Simulation summary

According to HSE06 with independent particles, at 589 nm, scheelite-type VScO$_{4}$ (wavelength: 589) has a refractive index at 589 nm, if that lies below the direct gap, on HSE06's bands of 2.33 and a birefringence at 589 nm, if that lies below the direct gap, on HSE06's bands of 0.188.